DFT (PBEsol) predicts that AlIn$_{2}$Sb$_{3}$ (P3m1, #156) has a cell volume (Z = 1) of 196.6 Å³ and a volume per atom of 32.77 Å³.
DFT (r2SCAN) predicts that MnSe (manganese(II) selenide) (Cmc2$_{1}$, #36) has a unit cell volume (Z = 4) of 200.1 Å³.
PET-OMat-S (machine-learned potential) predicts that AlB2-type zirconium diboride has a unit-cell volume of 30.89 Å³ and a number of formula units Z of 1.
r2SCAN+U gives VSe$_{2}$O$_{6}$ (P4cc, #103) a conventional cell volume (72 atoms) of 996.5 Å³.
DFT (r2SCAN) predicts that CaPb2PdO6 (Cmmm) has a conventional cell volume (20 atoms) of 278.6 Å³.
DFT (PBEsol) predicts that ZrAg$_{3}$LiSe$_{4}$ (P-43m, #215) has a unit cell volume of 226.6 Å³ and a number of atoms in the cell of 9.
r2SCAN+rVV10 gives Ag$_{2}$S (silver sulphide) (P2$_{1}$2$_{1}$2$_{1}$, #19) a cell volume V (12 atoms) of 215.2 Å³.
DFT (LDA) gives ScHfN2 (R-3m) a cell volume V (hexagonal axes) of 131.9 Å³ and a number of atoms in the cell of 12.
r2SCAN+rVV10 gives ThCe$_{2}$Na$_{3}$Te$_{6}$ (C2/m, #12) a volume of the conventional unit cell of 793.9 Å³ and a number of atoms in the cell of 24.
PET-OMat-S (machine-learned potential) gives Cd2Hg2Se3Te (R3m) a unit cell volume (hexagonal axes, 24 atoms) of 764.2 Å³ and a volume per atom of 31.84 Å³.
PBE+U gives Mg2GeSiO6 (R3) a volume of the unit cell (hexagonal axes) of 287.7 Å³, a number of formula units Z of 3 and a volume per atom of 9.591 Å³.
GFN1-xTB (tight binding) predicts that ZrMoS$_{4}$ (Cmmm, #65) (remark: doubtful: it relaxed to a cell whose proportions differ from the given one's by over 8%) has a cell volume V of 252.9 Å³ and a number of formula units Z of 2.
GFN1-xTB (tight binding) predicts that Ti$_{4}$MgCaO$_{8}$ (Amm2, #38) has a volume of the unit cell (Z = 2) of 228.9 Å³.
PBE0 gives Sr (strontium) (Fm-3m, #225) a conventional cell volume (4 atoms) of 222.8 Å³ and a volume per atom of 55.71 Å³.
r2SCAN+D3(BJ)-ATM predicts that cubic perovskite YAlO3 (Pm-3m) has a unit cell volume (5 atoms) of 49.59 Å³.
DFT (r2SCAN) gives BaRaPdO3 (C2/c) a unit cell volume (24 atoms) of 436.7 Å³.
DFT (r2SCAN) gives TaIrSi (F-43m) a cell volume V of 207.6 Å³ and a number of atoms in the cell of 12.
HSE12 predicts that Mg$_{2}$Cd$_{2}$SSe$_{3}$ (P3m1, #156) has a cell volume V of 213.2 Å³, a number of formula units Z of 1 and a volume per atom of 26.64 Å³.
MACE-MPA-0 (machine-learned potential) predicts that In$_{3}$PSb$_{2}$ (Cmcm, #63) (remark: doubtful: the cells may differ in a second way, such as a distortion that only some of them made, so their differences needn't come from the stated change) has a unit-cell volume (Z = 4) of 634.0 Å³.
DFT (LDA) predicts that CsCl-type TiCu has a unit-cell volume (2 atoms) of 27.16 Å³.
CHGNet 0.3.0 (machine-learned potential) gives TaPb$_{2}$LuO$_{6}$ (P4/mmm, #123) a cell volume of 145.3 Å³, a number of formula units Z of 1 and a volume per atom of 14.53 Å³.
hybrid DFT (HSE06) gives Mg$_{2}$SbN$_{3}$ (P4$_{2}$/mnm, #136) a conventional cell volume of 336.2 Å³ and a number of formula units Z of 4.
DFT (r2SCAN) gives SnAg$_{2}$Pd$_{3}$ (Cmmm, #65) a volume of the conventional unit cell of 198.3 Å³ and a number of formula units Z of 2.
hybrid DFT (HSE06) predicts that BaNb$_{2}$O$_{6}$ (barium metaniobate) (Pmma, #51) has a cell volume V (18 atoms) of 252.0 Å³ and a volume per atom of 14.00 Å³.
r2SCAN+rVV10 gives BaCs$_{2}$H$_{4}$ (P4$_{2}$/ncm, #138) a cell volume V (Z = 4) of 817.9 Å³ and a volume per atom of 29.21 Å³.
DFT (r2SCAN) predicts that PdNiVTi$_{5}$ (Pmm2, #25) has a conventional cell volume of 120.0 Å³ and a number of formula units Z of 1.
PET-OMat-S (machine-learned potential) gives Mo2Fe (Fmmm) a unit-cell volume (12 atoms) of 172.5 Å³.
DFT (r2SCAN) predicts that AgCsBr$_{3}$ (P6$_{3}$/mmc, #194) has a cell volume V of 646.4 Å³ and a number of atoms in the cell of 20.
DFT (PBE) gives HfRb$_{2}$I$_{5}$Cl (I4mm, #107) a volume of the unit cell of 796.3 Å³ and a number of formula units Z of 2.
PBE0 gives rock-salt BaO (Fm-3m) a unit cell volume (8 atoms) of 169.2 Å³.
DFT (r2SCAN) gives RuNbBaAs$_{2}$ (I-4m2, #119) a unit-cell volume (10 atoms) of 225.5 Å³.
rev-vdW-DF2 predicts that Ga2IClBr4 (P1) has a unit cell volume (8 atoms) of 234.3 Å³ and a volume per atom of 29.29 Å³.